r²SCAN run on ScBeSi [I41md] finished: cell volume (Z = 4) = 181.7 Å³, volume per atom = 15.14 Å³
r2SCAN+rVV10 run on epsilon-tricobalt nitride finished: cell volume = 75.39 Å³, number of formula units Z = 2